In the lab, BeS (F-43m) shows a band gap of 5.5 eV. According to an optimally tuned hybrid, zinc blende BeS has a theoretical bandgap of 4.90 eV.
According to r2SCAN+D3(BJ), AsSeCl in P3m1, no. 156 (+3% biaxial strain in the (0001) plane) has an E_strained − E_unstrained of 13.63 meV/atom and an avg. in-plane stress (+ = tension) of 2.907 GPa.
According to r2SCAN, Fe3DyTe4 in C2/m, no. 12 (remark: 4f moments left out) has a largest atomic magnetic moment of 3.06 μB, a magnetisation μ_0M of 0.00 T, a magnitude of the spin polarization at the Fermi level of 0.00 % and an energy change from FM to the most stable non-FM ordering of -92 meV per magnetic atom.
At the PBEsol level, Sc2O2ClI in P4mm, no. 99 shows an electron effective mass m* of 2.65 m_0.
According to r2SCAN, InRhSc in Cmcm, no. 63 has a ρλ figure of merit along the worst transport axis of 17.9 ×10⁻¹⁶ Ω m².
At the r2SCAN level, MnCaB4 in Pbam, no. 55 shows a heat of formation of -0.44 eV/atom.
At the r2SCAN level, AgFrGeF6 in P312, no. 149 shows a heat of formation of -2.49 eV/atom.
According to PBEsol+DMFT, ZrTiMn2Cu8Ga4 in I4/mmm has a maximum PM-phase persistent d-shell moment of 3.579 μB and a max. instantaneous d moment of 3.709 μB.
According to r2SCAN, Pd3YGe2 in C2/m, no. 12 has a heat of formation of -0.81 eV/atom.
According to r2SCAN+rVV10, the (0 0 1) face of CrBaS2 in P4/nmm, no. 129 (9.0 Å film) has a mean density of states in a window of roughly ±0.2 eV centred on E_F of 0.119 states/eV per atom, a spin polarisation near the Fermi level of 99.78 % and a highest spin magnetic moment among all atomic sites of 3.432 μB.
At the r2SCANh level, Bi4La2O9 in C2, no. 5 shows a volume of 16.8 Å^3/atom.
According to r2SCAN + SOC, valence-band holes in CuY2KS4 in Cmcm, no. 63 (remark: The undoped crystal's own electrons and holes change the coefficient by 10 μV/K or more up to 10¹⁸ per cm³ at 900 K, and the second set's often at heavier doping and lower temperature too. Those values hang on the gap, and on giving electrons and holes the same relaxation time. r2SCAN usually makes a gap too narrow) has a thermoelectric power (TEP) at 300 K with doping of 1e+18 per cubic centimetre of 541 uV/K, a thermoelectric power (TEP) at 300 K with doping of 1e+19 per cubic centimetre of 345 uV/K, a thermoelectric power (TEP) at 300 K with doping of 1e+20 per cubic centimetre of 165 uV/K and a thermoelectric power (TEP) at 300 K with doping of 1e+21 per cubic centimetre of 54 uV/K.
According to r2SCAN, In3Y6O in Cmc2_1, no. 36 has a mean net atomic charge of Y from Bader analysis of 1.27 e, a mean net atomic charge of In from Bader analysis of -2.03 e and a mean net atomic charge of O from Bader analysis of -1.51 e.
At the r2SCAN+rVV10 level, BiSbS3 in Pnma, no. 62 shows a F_vib(50 K) of 28 meV/atom, a F_vib(100 K) of 22 meV/atom, a F_vib(200 K) of 0.0 meV/atom, a F_vib(298 K) of -34 meV/atom, a F_vib(600 K) of -181 meV/atom and a F_vib(1000 K) of -435 meV/atom.
At the r2SCAN level, Ga9Zn2Y3 in Immm, no. 71 shows a main component V_zz of the EFG tensor at Zn of -1.52 ×10²¹ V/m², an EFG asymmetry parameter η at the Zn site of 0.76, a Zn NQCC (absolute value) of 4.50 MHz and a position of the highest-frequency peak in the zinc NQR spectrum of 1.24 MHz.
According to r2SCAN, Zn2Pt4HfMg in P4/mmm, no. 123 has a mean net atomic charge of Mg from Bader analysis of 1.64 e, a mean net atomic charge of Hf from Bader analysis of 1.92 e, a mean net atomic charge of Pt from Bader analysis of -1.15 e and a mean net atomic charge of Zn from Bader analysis of 0.53 e.
According to r2SCAN, the (1 1 -1) face of Ba5Nb2O11 in C2/c, no. 15 (O termination above Ba3O4) has a specific surface energy of 0.84 J/m2.
At the optB86b-vdW level, SrCu6As4 in P-6m2 shows a volume of 16.1 Å^3/atom.
According to r2SCAN, Tb3Mn3Ga2Si in P-62m has a relative change in cell parameter a (%) for a relative volume change of 1% of 0.36 and a percentage lattice strain Δc/c at 1% volume dilatation of 0.29.
At the r2SCAN level, Hf2Sr3O7 in Cmc2_1, no. 36 (temperature: 300) shows a c-axis lattice thermal conductivity at 300 K from the Boltzmann transport equation with r2SCAN of 2.77 W m-1 K-1.
According to r2SCAN, Zn11PdSc in C2/m, no. 12 has a Pd NQCC (absolute value) of 17.0 MHz and a position of the highest-frequency peak in the palladium NQR spectrum of 5.09 MHz.
At the r2SCAN + SOC level, Zn2TeSe in P3m1, no. 156 (remark: The undoped crystal's own electrons and holes change the coefficient by 10 μV/K or more up to 10¹⁸ per cm³ at 900 K, and the second set's often at heavier doping and lower temperature too. Those values hang on the gap, and on giving electrons and holes the same relaxation time. r2SCAN usually makes a gap too narrow. HSE06 gives these bands a gap of 1.21 eV) shows an intrinsic S at T = 600 K (DOS scattering model) of -634 uV/K and an intrinsic S at T = 900 K (DOS scattering model) of -443 uV/K.
At the r2SCAN level, Sc2ZrAlO in P4/mmm shows a Drude plasma energy ħΩ_p of 3.79 eV, a root mean square (RMS) electron velocity on the Fermi surface of 4.01 ×10⁵ m/s and a ρ_0 × λ of 14.2 ×10⁻¹⁶ Ω m².
At the r2SCAN level, In2Hg3Mg in P-6m2, no. 187 shows a net spin moment of 0.00 μB/atom.
At the r2SCAN level, BiCaO3 in R3, no. 146 (remark: signs depend on the cell's orientation) shows a r33 (electronic contribution) of -2.28 pm/V, a r13 (electronic contribution) of 0.34 pm/V, a r51 (electronic contribution) of 0.33 pm/V, a r22 (electronic contribution) of 0.58 pm/V, a r11 (electronic contribution) of 0.78 pm/V and a r41 (electronic contribution) of 0.00 pm/V.
At the LDA+SOC level, CoPt4 in I4/mmm (spins alternating (001) planes) (remark: doubtful: it includes the strain energy of another functional's geometry) shows a total energy with respect to the ferromagnetically initialised solution of -14.03 meV per Co atom.
According to r2SCAN+rVV10, PtSe2O5 in C2/c, no. 15 has an electron effective mass m* of 1.60 m_0.
At the r2SCAN level, Sn2Mg3Ca in C2/m, no. 12 shows a PDOS(E_F) of calcium 3d orbitals per eV per atom of Ca of 0.23, a PDOS(E_F) of tin 5s orbitals per eV per atom of Sn of 0.040 and a PDOS(E_F) of tin 5p orbitals per eV per atom of Sn of 0.36.
At the r2SCAN+U level, V6SrO11 in P2_1/m, no. 11 shows an incompressibility of 195 GPa.
According to r2SCAN, Pt2NiV in I4/mmm, no. 139 has a L* of 85, a colour parameter a* of -1, a colour coordinate b* of -3 and a C* of 3.
According to r2SCAN+rVV10 with HSE06 band edges, S vacancy in 3R-MoS2 in R3m (site 3a at 0 0 0.42) has a ZPL position for hole capture by a center of charge -1 of 0.94 eV, a lattice relaxation energy for hole capture by the -1 charge state of 0.08 eV, a PL band maximum ħω_max for radiative capture of a VBM hole in charge state -1 of 0.87 eV and a spectral width of the emission at T = 300 K (h⁺ capture, initial q = -1) of 0.15 eV.
According to PBEsol, LiSi2P3 in Imm2 has a lowest zone-center optical phonon frequency (negative if imaginary) of 76.82 cm⁻¹.